We ran DFT (r2SCAN) on VW$_4$B$_3$ (I4/mcm) (substrate: TiN(001)) and found that its misfit strain for the best simple lattice match to TiN(001) is 3.2 %, its strain ε of the best symmetry-retaining coincidence lattice with TiN(001) is 3.2 %, its ε$_{misfit}$ for the best simple lattice match to TiN(001) without symmetry breaking is 3.2 % and its minimum matching area on TiN(001) within 2% lattice mismatch is 224 Å².